DFT results

tetragonal Ba8P5Br (I-4, No. 82), temperature: 600 by Boltzmann equation in r2SCAN+rVV10 → mean lattice thermal conductivity at 600 K by the Boltzmann equation in r2SCAN 0.69 W/(m K), lattice thermal conductivity in its worst direction at 600 K by the Boltzmann equation in r2SCAN 0.69 W/(m K), ratio of the best direction's lattice thermal conductivity to the worst's at 600 K by the Boltzmann equation in r2SCAN 1.03, mean width of the phonons, as a share of their frequency, at 600 K by the Boltzmann equation in r2SCAN 6.74 %, share of the lattice thermal conductivity that is tunnelling between modes at 600 K by the Boltzmann equation in r2SCAN 30.42 %